hcp Lu (10-10)/hexagonal WC (10-10) interface
functional: r2SCAN+rVV10
ideal work of separation (W_sep): 4.28 J m-2
closest atomic contact across the interface: 2.36 angstrom
contact potential across the interface: -1.82 eV

cubic BP (110)/SiC (110) [F-43m] interface
functional: r2SCAN+rVV10
ideal work of adhesion: 5.18 J m-2
minimum atom–atom separation across the interface: 1.67 angstrom
interface dipole barrier: 0.60 eV

orthorhombic BaB2Se6 (001)/pyrochlore La2Zr2O7 (110) interface
functional: r2SCAN+rVV10
ideal work of separation (W_sep): 0.33 J m-2
closest atomic contact across the interface: 2.60 angstrom
potential step due to the interface dipole: 0.96 eV

cubic RuS2 (100)/cubic SiGe (110) interface
functional: r2SCAN+rVV10
ideal work of separation (W_sep): 1.89 J m-2
closest atomic contact across the interface: 2.19 angstrom
potential step due to the interface dipole: -0.348 eV